We ran r2SCAN on VPt3 (Pm-3m, no. 221) and found that its mean linear thermal expansion at 300 K is 8.8 ppm/K, its mean linear thermal expansion from 300 to 1000 K is 9.1 ppm/K, its fully quasi harmonic thermal expansion at 300 K is 9.3 ppm/K, its mean Gruneisen parameter at 300 K is 2.37, its thermal pressure at 300 K is 6.5 MPa/K and its zero point swelling is 0.28 % of volume.

When BaPd5 (P6/mmm, no. 191) is calculated with r2SCAN, the mean linear thermal expansion at 300 K is 12.6 ppm/K, the mean linear thermal expansion from 300 to 1000 K is 13.1 ppm/K, the fully quasi harmonic thermal expansion at 300 K is 13.7 ppm/K, the electrons part of thermal expansion is 0.1 ppm/K, the mean Gruneisen parameter at 300 K is 1.91 and the thermal pressure at 300 K is 4.1 MPa/K.

When SrAl2Ge2 (P-3m1, no. 164) is calculated with r2SCAN, the mean linear thermal expansion at 300 K is 11.8 ppm/K, the mean linear thermal expansion from 300 to 1000 K is 12.5 ppm/K, the fully quasi harmonic thermal expansion at 300 K is 12.4 ppm/K, the mean Gruneisen parameter at 300 K is 1.28, the thermal pressure at 300 K is 2.1 MPa/K and the zero point swelling is 0.52 % of volume.